formula, space group, functional, remark, total magnetic moment [μB/formula unit]
InGa2N3, "Cmc2_1, orthorhombic", HSE, -, 0.00
CaCu5-type SrCu5, -, r²SCAN, -, 0.00
SrS·2H2O, "P4mm, tetragonal", r²SCAN+rVV10, -, 0.00
Ag2FeSnS4, Fmm2, HSEsol, -, 0.00
NaF, "R3m, rhombohedral", HSE, -, 0.00
AsTeCl, "P6_3mc, hexagonal", r²SCAN+D4, -, 0.00
CoNiSn, "F-43m, cubic", MS-PBEl, not the ground state, 2.12
LaMgSnH, P4/nmm, r²SCAN, -, 0.00
AcIr3In2, "P6/mmm, hexagonal", GGA-PBE, -, 0.00
Mn2NCl, R-3m, GGA-PBE, not the ground state, 5.64
VNbC2, "P-6m2, hexagonal", AM05, -, 0.50
SmGeO, R-3m, vdW-DF3-opt2, 4f moments left out, 0.00
SrLuAgTe3, "Cmcm, orthorhombic", r²SCAN, -, 0.00
Sc2NiSi2, Immm, GGA-PBE, -, 0.00
ZrMn6AlSn5, P-6m2, r²SCAN, other calculations of this phase find no net moment, 20.09
LaRuSiH, P4/nmm, r²SCAN, -, 0.00